Formula  Space group  Method  Result
tetragonal K₂Ag₄Se₃  P4̄m2, #115  PBE  mass density 3.08 g/cm^3; cohesive energy per atom 2.64 eV per atom
hexagonal AcPtP  P6̄m2, #187  r2SCAN  mass density 11.00 g/cm^3; energy above the convex hull of competing phases 8 meV per atom; cohesive energy per atom 5.68 eV per atom; total density of states (TDOS) at EF 0.34 per eV per atom
tetragonal Cs₂Tl₂Pb  I4/m, #87  PBE  mass density 5.59 g/cm^3; energy above the convex hull of competing phases 4 meV per atom; cohesive energy per atom 1.85 eV per atom
cubic RhInSn  F4̄3m, #216  r2SCAN  mass density 8.86 g/cm^3; cohesive energy per atom 4.11 eV per atom; total density of states (TDOS) at EF 0.47 per eV per atom